First-principles data

When tetragonal Hf2PdAu3 [P4mm] is calculated with r2SCAN, the unit-cell volume (Z = 1) is 107.5 Å³.
We ran r2SCAN+rVV10 on monoclinic Rb2Cr3Se4 [Cm] and found that its unit cell volume (18 atoms) is 492.8 Å³.
We ran optB86b-vdW on monoclinic Ho2ScInO6 [C2/m] and found that its volume of the unit cell (20 atoms) is 241.6 Å³.
We ran PBEsol on hexagonal Hf5Ga3 [P6_3/mcm] and found that its unit cell volume is 303.9 Å³, its number of formula units Z is 2 and its volume per atom is 18.99 Å³.
When trigonal CaZn2Sb2 [P-3m1] is calculated with PBEsol, the unit cell volume (5 atoms) is 123.7 Å³.
When tetragonal NaBaHfBiO6 [P4_2/mmc] is calculated with PBE, the volume of the conventional unit cell is 293.4 Å³ and the number of atoms in the cell is 20.
When SrGeV2O8 [C2/m] is calculated with PBEsol, the unit-cell volume is 330.4 Å³ and the number of formula units Z is 2.
When C15 HfZn2 [Fd-3m] is calculated with r2SCAN+D4, the conventional cell volume (Z = 8) is 384.0 Å³.
When hexagonal Sr3CoN3 [P6_3/m] is calculated with r2SCAN, the cell volume V (Z = 2) is 264.7 Å³ and the volume per atom is 18.91 Å³.
When trigonal Al8P2As3Sb3 [P3m1] is calculated with r2SCAN, the volume of the conventional unit cell is 393.7 Å³ and the number of formula units Z is 1.
We ran PBE+D3 on zinc-blende GaP [F-43m] and found that its cell volume is 164.4 Å³ and its number of atoms in the cell is 8.
When tetragonal ZnBr2 [P4_2/nmc] is calculated with rVV10, the unit cell volume (Z = 2) is 172.2 Å³.
When tetragonal Ta3Sc2Zn [P4/mmm] is calculated with vdW-DF3-opt2, the cell volume (Z = 1) is 110.0 Å³ and the volume per atom is 18.33 Å³.
We ran vdW-DF3-opt1 on rhombohedral Na2ZnGeCl6 [R3] and found that its conventional cell volume (hexagonal axes) is 748.0 Å³ and its number of formula units Z is 3.
When orthorhombic Ti3Ta2NbW3Al3 [Cmm2] is calculated with PET-OMAD-S (machine-learned potential), the unit cell volume is 388.0 Å³ and the number of atoms in the cell is 24.
When rhombohedral La2AlInO6 [R-3] is calculated with PBEsol, the unit-cell volume (hexagonal axes) is 369.8 Å³ and the number of formula units Z is 3.
We ran r2SCAN on rhombohedral CaNiCuGa [R3m] and found that its unit-cell volume (hexagonal axes, Z = 3) is 220.0 Å³.
We ran MACE-MPA-0+D3(BJ) (machine-learned potential) on monoclinic ordered Cd0.5Zn0.5Cl2 [C2/m] and found that its volume of the conventional unit cell is 275.8 Å³ and its number of atoms in the cell is 12.
We ran r2SCAN+rVV10 on monoclinic BaAg6Te4 [Cm] and found that its unit-cell volume (Z = 2) is 593.1 Å³ and its volume per atom is 26.96 Å³.
We ran r2SCAN on spinel MgGa2O4 [Fd-3m] and found that its cell volume (Z = 8) is 580.2 Å³ and its volume per atom is 10.36 Å³.
We ran PBE on W2CO [P-6m2] and found that its volume of the unit cell (Z = 1) is 44.00 Å³ and its volume per atom is 11.00 Å³.
When monoclinic Cu3MgFe2O8 [C2/m] is calculated with r2SCANh, the unit cell volume (28 atoms) is 281.7 Å³.
When orthorhombic YPd4Au3 [Pmma] is calculated with revTPSS, the unit cell volume is 266.2 Å³, the number of formula units Z is 2 and the volume per atom is 16.64 Å³.
We ran PBEsol on cubic Zn3PdCu4 [Im-3m] and found that its unit-cell volume (16 atoms) is 200.6 Å³.
We ran LDA on monoclinic GeBiSbTe4 [P2] and found that its volume of the conventional unit cell is 444.6 Å³ and its number of formula units Z is 2.
When monoclinic Cs2Mn3PuF12 [C2/m] is calculated with r2SCAN+U, the cell volume V (36 atoms) is 654.1 Å³.
We ran MACE-MPA-0 (machine-learned potential) on tetragonal TaVO5 [I4mm] and found that its cell volume V (14 atoms) is 246.0 Å³ and its volume per atom is 17.57 Å³.
When rhombohedral BeZn4S3Te2 [R3m] is calculated with r2SCAN+D3(BJ), the cell volume (hexagonal axes, 30 atoms) is 649.6 Å³.
When tetragonal La2NiSiO6 [P4/mmm] is calculated with PBE, the conventional cell volume is 111.9 Å³ and the number of formula units Z is 1.
We ran PBE on Y2Hf3Zr2O13 [P1] and found that its volume of the unit cell is 243.0 Å³ and its number of formula units Z is 1.
When rock-salt HfN [Fm-3m] is calculated with PET-OMat-S (machine-learned potential), the unit cell volume is 93.20 Å³ and the number of atoms in the cell is 8.
We ran rVV10 on hexagonal UPt3 [P6_3/mmc] (remark: doubtful) and found that its unit cell volume is 149.1 Å³ and its number of atoms in the cell is 8.